Ba2SiTe4 in P21/m, No. 11 by r²SCAN+rVV10 → minimum Si–Te interatomic distance 2.50 Å, minimum Ba–Te interatomic distance 3.46 Å
KCsH2S2 in Pm, No. 6 by r2SCAN → lowest optical phonon frequency at Γ (imaginary shown as negative) 32.24 cm^-1, average electronic part of the relative permittivity 2.690, directionally averaged long-wavelength refractive index 1.640
Ni in I4/mmm, No. 139 by r2SCAN → μ_0M_s 0.75 T, electron spin polarisation at ε_F -72 %; vs experiment: Ni (fcc, Fm-3m): saturation magnetisation = 0.641 T (0 K, bulk)
AgIr5 in P4/mmm, No. 123 by PET-OMAD-S (machine-learned potential) → modulus of rigidity (Hill average) 158.5 GPa, Hill-averaged Young's modulus 400.9 GPa, C11 589.2 GPa, C12 134.4 GPa, C13 181.0 GPa, C33 408.4 GPa
Al3NiLa in I4mm, No. 107 by r2SCAN → minimum Ni–Al interatomic distance 2.38 Å, minimum La–Al interatomic distance 3.17 Å
La4CaAs5 in Immm, No. 71 by r²SCAN+rVV10 → computed band gap 0.00 eV
Au6Y5La in Cmmm, No. 65 by r2SCAN → average partial charge on lanthanum by Bader partitioning 1.47 e, average partial charge on yttrium by Bader partitioning 1.73 e, average partial charge on gold by Bader partitioning -1.69 e
CuEr2Ge4O12 in P-1, No. 2 by r2SCAN (remark: without scattering by spins) → phononic thermal conductivity κ_ph parallel to the crystallographic a axis at room temperature from the BTE at the r2SCAN level 4.08 W/(m K), κ_ph(300 K) parallel to b from the Peierls–Boltzmann equation at the r²SCAN level 4.27 W/(m K), c-axis lattice thermal conductivity at room temperature from the Boltzmann transport equation with r2SCAN 3.89 W/(m K), r2SCAN-BTE orientationally averaged lattice thermal conductivity at room temperature in the isotopically pure limit 4.27 W/(m K), lattice contribution to the thermal conductivity at room temperature, maximized over direction (Boltzmann equation, r2SCAN functional) 4.85 W/(m K)
Y2Rh2In3 in C2/m, (001) surface, ending in In over In and, on the other side, ending in Y over Rh by r2SCAN → averaged surface energy E_surf 1.22 J m⁻², mean surface stress (f_xx + f_yy)/2 (tension positive) 0.8 N/m
NbMoVS6 in Cm, No. 8, (001) in-plane biaxial strain of +1% by r²SCAN+D3(BJ) → lowest optical phonon frequency at Γ (imaginary shown as negative) 120.9 cm^-1
Mg31Pd2Zr15O64 in Pm by HSE06 → computed electronic band gap E_g with SOC included 2.29 eV
Ag3SbTe3 in R-3, No. 148 by r²SCAN+rVV10 (remark: without LO-TO splitting) → highest-frequency Γ mode without LO–TO splitting 142 cm^-1